Calculated properties

Q: What does r²SCAN+rVV10 give for NiPt2 [P-3m1]?
A: The cell volume V is 41.88 Å³, the number of formula units Z is 1 and the volume per atom is 13.96 Å³.

Q: What does revM06 give for LaRhH6 [R-3m]?
A: The unit cell volume (hexagonal axes) is 226.5 Å³ and the number of atoms in the cell is 24.

Task: estimate the rigid-ion Morse (force field) result for BaSnO3 [P21/m].
Answer: volume of the unit cell 214.5 Å³ and number of formula units Z 2

Task: estimate the DFT-PBEsol result for Ga2InN3 [R3].
Answer: unit-cell volume (hexagonal axes) 456.0 Å³ and number of atoms in the cell 36

Task: estimate the DFT-r2SCAN result for Li60AgNb11O58(O2) [Pm].
Answer: unit cell volume 1279 Å³ and number of atoms in the cell 132

Q: What does DFT-r2SCAN give for V6IrSi [Pm-3]?
A: The unit cell volume (8 atoms) is 105.1 Å³.

Q: What does DFT-r2SCAN give for antiferroelectric KCN?
A: The cell volume V (Z = 2) is 137.9 Å³.

Task: estimate the DFT-r2SCAN result for RaAm(PO4)2 [C2/c].
Answer: unit cell volume 639.8 Å³ and number of formula units Z 4